Simulation summary

[DFT-PBEsol] La₃Cu₈Zn in P3m1, #156, neutral Cu vacancy (next to 6 Cu, 5 La and 1 Zn), relative to the pure elements, supercell of 36 atoms: formation enthalpy = 0.9 eV
[BEEF-vdW] CoNi2AgAl4 in P4/mmm, neutral Ni-on-Ag antisite, 32-atom cell, from the pure elements (remark: doubtful: it includes the strain energy of another functional's geometry): formation enthalpy = -1.6 eV
[DFT-PBEsol] YCuSe₂ in P2₁/c, #14, neutral Cu vacancy, relative to the pure elements, supercell of 32 atoms: formation enthalpy = 0.4 eV
[r2SCAN+SOC] TaMoS₃Se in P-3m1, #164, neutral S vacancy (site 1 of 3), relative to the pure elements, supercell of 36 atoms (remark: doubtful: it includes the strain energy of another functional's geometry): formation enthalpy = 3.3 eV
[DFT-r2SCAN] Ba₅Si₈O₂₁ in C2/c, #15, neutral O vacancy, Wyckoff position 4e at (0, 0.95, 0.25), O-rich limit: formation enthalpy = 5.3 eV
[DFT-r2SCAN] beta-BaP₂O₆, neutral O vacancy, under O-rich growth conditions, 4a site at x = 0.13, y = 0.64, z = 0.12: formation enthalpy = 4.0 eV
[DFT-r2SCAN] Sr₃LaAl₂Ta₂O₁₂ in P-4m2, #115, neutral O vacancy, O-rich: formation enthalpy = 6.2 eV
[DFT-HSE06] AgInGeSe4 in I-4, neutral In vacancy, 35-atom cell, from the pure elements (remark: doubtful: it includes the strain energy of another functional's geometry): formation enthalpy = 3.6 eV